Computed values

SrZn2As2 (P-3m1); TASK; theoretical excess of the least direct gap over the band gap in TASK: 0.00 eV
Ba2CaO3 (P-3m1); TASK; theoretical excess of the least direct gap over the band gap in TASK: 0.13 eV
LiSr3Ti5Ta3O21 (#36); TASK; theoretical excess of the least direct gap over the band gap in TASK: 0.00 eV
Hf2TiS6 (#12); TASK; theoretical excess of the least direct gap over the band gap in TASK: 0.09 eV
MgCdSn2P4 (#82); TASK; theoretical excess of the least direct gap over the band gap in TASK: 0.00 eV
LuCoGeO5 (#55); TASK; theoretical excess of the least direct gap over the band gap in TASK: 0.00 eV